formula  space group  system  functional  remark  result  measured
AlGa$_2$Ag$_6$  No. 2  -  r2SCAN  -  EFG tensor eigenvalue V$_{zz}$ for Ga 1.58 ×10²¹ V/m²; (V$_{xx}$ − V$_{yy}$)/V$_{zz}$ at the Ga site 0.98; modulus of the gallium nuclear quadrupole coupling e²Qq/h 6.53 MHz; highest pure quadrupole resonance frequency of gallium 3.75 MHz; EFG tensor eigenvalue V$_{zz}$ for Al 0.99 ×10²¹ V/m²; (V$_{xx}$ − V$_{yy}$)/V$_{zz}$ at the Al site 0.70  -
cesium lead bromide (CsPbBr$_3$)  No. 127  -  r²SCAN+rVV10  -  E_above_hull 19 meV per atom; cohesive energy of the solid 3.14 eV/atom; ρ 4.87 g/cm³; ΔH$_f$ (incl. SOC) -1.416 eV/atom  CsPbBr3 (orthorhombic, Pnma): density 4.87 g/cm³ (300 K)
Ni$_3$ZrP$_2$  No. 12  -  r2SCAN  -  mean Bader basin volume V$_{Bader}$ of Zr 13.1 Å^3; mean Bader basin volume V$_{Bader}$ of Ni 10.7 Å^3; mean Bader basin volume V$_{Bader}$ of P 15.0 Å^3  -
BiBa$_2$SbS$_5$  No. 36  -  r²SCAN+rVV10  -  E_above_hull 75 meV per atom; cohesive energy of the solid 4.10 eV/atom; ρ 5.07 g/cm³; ΔH$_f$ (incl. SOC) -1.263 eV/atom  -
cuprite (copper(I) oxide)  -  Na$_\text{Cu}$-Mg$_\text{Cu}$  HSE06  the host may rearrange around Mg_Cu–Na_Cu(0)  metastable E(1+/0) - E$_{VBM}$ 1.90 eV; metastable E$_{CBM}$ - E(1+/0) 0.13 eV  -
Ru2Al3  I4/mmm  -1.5% biaxial strain in the (110) plane  revTPSS  -  atomic volume 13.2 Å³ per atom  -
glassy Ge$_{24}$Se$_{55}$Te$_{21}$  -  -  r2SCAN  a learned potential made the glass  DC dielectric constant 10.7  -
Cu$_5$MnSc$_6$  No. 71  -  r2SCAN  -  distance between the nearest scandium and copper atoms 2.72 Å; distance between the nearest scandium and manganese atoms 2.86 Å  -
Zn$_2$AuLa  No. 216  -  r2SCAN  -  Im ε$_{inter}$ at ħω = 3 eV 8.6; Im ε$_{inter}$ at ħω = 5 eV 6.9  -
CdBaS$_2$  No. 166  -  GW (G0W0 from r²SCAN)  -  calculated energy gap 3.94 eV  -
glassy C$_{0.34}$Si$_{0.29}$H$_{0.19}$N$_{0.18}$ (mass density 2.584 g cm⁻³)  -  -  r²SCAN+rVV10  a learned potential made the glass  κ$_{min}$ (Cahill-Pohl, 300 K) 1.7 W/mK; glass-limit thermal conductivity from Cahill's formula for T ≫ Θ$_D$ 2.7 W/mK; longitudinal acoustic velocity 10.1 km s⁻¹; shear-wave velocity V$_S$ 5.90 km s⁻¹  -
Cr$_{0.5}$Ni$_{0.5}$Si  No. 198  chemically disordered alloy  r2SCAN  -  average NN distance d(Cr–Cr) 2.77 Å; mean first-shell distance R for Cr–Ni pairs 2.80 Å; mean first-shell distance R for Cr–Si pairs 2.44 Å; average NN distance d(Ni–Ni) 2.75 Å; mean first-shell distance R for Ni–Si pairs 2.42 Å  -